Computed values

| Crystal | Symmetry | Method | Result |
|---|---|---|---|
| Ca2Ga2SiO6(OH)2 | I-42m | DFT-r2SCAN | electron–LO-phonon coupling constant αe 2.14; electron polaron binding energy Ep 148 meV; conduction-band polaron mass 0.70 mₑ; effective LO phonon energy ħω_LO 67 meV |
| NaS2 | I-42d | DFT-r2SCAN | electron–LO-phonon coupling constant αe 3.96; electron polaron binding energy Ep 83 meV; conduction-band polaron mass 3.9 mₑ; Fröhlich α (holes) 6.43; effective LO phonon energy ħω_LO 20 meV |
| Ca2MgAsP | Cmc21 | DFT-r2SCAN | electron–LO-phonon coupling constant αe 0.930; electron polaron binding energy Ep 32 meV; conduction-band polaron mass 0.48 mₑ; Fröhlich α (holes) 1.53; hole-polaron binding energy Eb 54 meV; polaronic hole mass 1.8 mₑ |
| Al10O19Si2 | Pm | DFT-r2SCAN | electron–LO-phonon coupling constant αe 2.21; electron polaron binding energy Ep 208 meV; Fröhlich α (holes) 17.6; effective LO phonon energy ħω_LO 92 meV |
| gamma-Ag3IS | - | DFT-r2SCAN | electron–LO-phonon coupling constant αe 0.955; electron polaron binding energy Ep 13 meV; conduction-band polaron mass 0.23 mₑ; Fröhlich α (holes) 2.48; hole-polaron binding energy Eb 34 meV; polaronic hole mass 2.1 mₑ |
| O7P2Ti | Pa-3 | DFT-r2SCAN | electron–LO-phonon coupling constant αe 3.61; electron polaron binding energy Ep 339 meV; effective LO phonon energy ħω_LO 89 meV |
| orthorhombic LaInO3 | Pnma | DFT-r2SCAN | electron–LO-phonon coupling constant αe 1.96; electron polaron binding energy Ep 118 meV; conduction-band polaron mass 0.69 mₑ; Fröhlich α (holes) 3.31; hole-polaron binding energy Eb 201 meV; polaronic hole mass 2.9 mₑ |
| LaF3 | P63/mmc | DFT-r2SCAN | electron–LO-phonon coupling constant αe 22.3; Fröhlich α (holes) 7.18; effective LO phonon energy ħω_LO 50 meV |
| AgAlS4Zn2 | I-42m | DFT-r2SCAN | electron–LO-phonon coupling constant αe 0.549; electron polaron binding energy Ep 23 meV; conduction-band polaron mass 0.24 mₑ; Fröhlich α (holes) 1.27; hole-polaron binding energy Eb 54 meV; effective LO phonon energy ħω_LO 42 meV |
| CdHg2S3 | Cmc21 | r2SCAN+rVV10 and r2SCAN | electron–LO-phonon coupling constant αe 0.334; electron polaron binding energy Ep 9.0 meV; conduction-band polaron mass 0.060 mₑ; Fröhlich α (holes) 1.09; hole-polaron binding energy Eb 30 meV; effective LO phonon energy ħω_LO 27 meV |
| ordered PbZr0.5Ti0.5O3 | P4mm | DFT-r2SCAN | electron–LO-phonon coupling constant αe 3.32; electron polaron binding energy Ep 187 meV; Fröhlich α (holes) 2.13; hole-polaron binding energy Eb 118 meV; polaronic hole mass 0.92 mₑ; effective LO phonon energy ħω_LO 54 meV |
| Mo2O8Zr | P-3m1 | r2SCAN+rVV10 and r2SCAN | electron–LO-phonon coupling constant αe 2.50; electron polaron binding energy Ep 191 meV; conduction-band polaron mass 1.8 mₑ; Fröhlich α (holes) 4.72; hole-polaron binding energy Eb 377 meV; effective LO phonon energy ħω_LO 75 meV |